compound  symmetry  functional  result
Eu2SI2  R-3m  r²SCAN+rVV10  unsigned quadrupole coupling constant (QCC) of S 1.95 MHz; highest-frequency S NQR line 0.973 MHz; V_zz(I) 4.68 ×10²¹ V/m²; EFG asymmetry (I) 0.00; unsigned quadrupole coupling constant (QCC) of I 77.8 MHz; highest-frequency I NQR line 23.3 MHz
Ba3Ca2Mg2Au4  P-3m1  r2SCAN  unsigned quadrupole coupling constant (QCC) of Mg 10.1 MHz; highest-frequency Mg NQR line 3.04 MHz
Y5RuPd2  Pbam  r2SCAN  unsigned quadrupole coupling constant (QCC) of Pd 45.6 MHz; highest-frequency Pd NQR line 13.4 MHz
Hf2TiNi3  Pmmn  r2SCAN  unsigned quadrupole coupling constant (QCC) of Ti 12.9 MHz; highest-frequency Ti NQR line 2.68 MHz
BaAu2GaSn  P4/nmm  r2SCAN  unsigned quadrupole coupling constant (QCC) of Ga 3.46 MHz; highest-frequency Ga NQR line 1.73 MHz; V_zz(Sn) 6.28 ×10²¹ V/m²; EFG asymmetry (Sn) 0.00
Cs2Ru(NO)Cl5·2H2O  P2_1/c  r2SCAN  unsigned quadrupole coupling constant (QCC) of N 1.35 MHz; highest-frequency N NQR line 1.08 MHz
Pt2MnGa  P4/mmm  r2SCAN  unsigned quadrupole coupling constant (QCC) of Ga 1.59 MHz; highest-frequency Ga NQR line 0.796 MHz
La2CoAl8  P4/mmm  r2SCAN  unsigned quadrupole coupling constant (QCC) of Co 18.0 MHz; highest-frequency Co NQR line 3.85 MHz
Rb2ZrW3O12  R-3m  r2SCAN  unsigned quadrupole coupling constant (QCC) of Zr 6.08 MHz; highest-frequency Zr NQR line 1.82 MHz; V_zz(W) -26.5 ×10²¹ V/m²; EFG asymmetry (W) 0.31
CaEuRh2In4  Amm2  r2SCAN  unsigned quadrupole coupling constant (QCC) of Eu 211 MHz; highest-frequency Eu NQR line 58.7 MHz
Ca2MgPt3Si4  P-4m2  r2SCAN  unsigned quadrupole coupling constant (QCC) of Mg 0.744 MHz; highest-frequency Mg NQR line 0.223 MHz
Na4Al3Ge3O12I  P-43n  r2SCAN  unsigned quadrupole coupling constant (QCC) of Al 0.065 MHz; highest-frequency Al NQR line 0.019 MHz; V_zz(Ge) 0.67 ×10²¹ V/m²; EFG asymmetry (Ge) 0.00; unsigned quadrupole coupling constant (QCC) of Ge 3.19 MHz; highest-frequency Ge NQR line 0.532 MHz
Hf2CrAl3  P6_3/mmc  r2SCAN  unsigned quadrupole coupling constant (QCC) of Cr 9.88 MHz; highest-frequency Cr NQR line 4.94 MHz; V_zz(Al) -1.54 ×10²¹ V/m²; EFG asymmetry (Al) 0.32; unsigned quadrupole coupling constant (QCC) of Al 5.46 MHz; highest-frequency Al NQR line 1.61 MHz
Sc2ZrNi4Si4  Immm  r2SCAN  unsigned quadrupole coupling constant (QCC) of Zr 5.52 MHz; highest-frequency Zr NQR line 1.63 MHz; V_zz(Ni) -2.83 ×10²¹ V/m²; EFG asymmetry (Ni) 0.41; unsigned quadrupole coupling constant (QCC) of Ni 11.1 MHz; highest-frequency Ni NQR line 5.70 MHz
BaNiSb2  Cmcm  r²SCAN+rVV10  unsigned quadrupole coupling constant (QCC) of Ni 5.22 MHz; highest-frequency Ni NQR line 2.61 MHz
K3Sb2(NO3)2F7  C2/m  r2SCAN  unsigned quadrupole coupling constant (QCC) of N 0.110 MHz; highest-frequency N NQR line 0.100 MHz
LaTiIr2Ga  I-4m2  r2SCAN  unsigned quadrupole coupling constant (QCC) of Ti 5.39 MHz; highest-frequency Ti NQR line 1.16 MHz; V_zz(Ga) 0.80 ×10²¹ V/m²; EFG asymmetry (Ga) 0.00; unsigned quadrupole coupling constant (QCC) of Ga 3.30 MHz; highest-frequency Ga NQR line 1.65 MHz
Cs3LaBi2Se6  C2/m  r²SCAN+rVV10  unsigned quadrupole coupling constant (QCC) of Bi 25.9 MHz; highest-frequency Bi NQR line 4.31 MHz
ThHfCo2H6  R-3m  r2SCAN  unsigned quadrupole coupling constant (QCC) of Hf 990 MHz; highest-frequency Hf NQR line 212 MHz; V_zz(Co) -1.54 ×10²¹ V/m²; EFG asymmetry (Co) 0.00; unsigned quadrupole coupling constant (QCC) of Co 15.7 MHz; highest-frequency Co NQR line 3.36 MHz
Sr2Au6AlSi  R-3m  r2SCAN  unsigned quadrupole coupling constant (QCC) of Al 8.08 MHz; highest-frequency Al NQR line 2.42 MHz; V_zz(Si) 2.31 ×10²¹ V/m²; EFG asymmetry (Si) 0.00
(C2H6OS)(CHBr3)  Cc  r²SCAN+rVV10  unsigned quadrupole coupling constant (QCC) of S 33.1 MHz; highest-frequency S NQR line 16.8 MHz
NiV2Se6  C2/m  r²SCAN+rVV10  unsigned quadrupole coupling constant (QCC) of V 2.60 MHz; highest-frequency V NQR line 0.545 MHz
NaLiCO3  P-62m  r2SCAN  unsigned quadrupole coupling constant (QCC) of Li 0.179 MHz; highest-frequency Li NQR line 0.091 MHz
Ni2AuGa2  P4/mbm  r2SCAN  unsigned quadrupole coupling constant (QCC) of Ga 12.8 MHz; highest-frequency Ga NQR line 6.49 MHz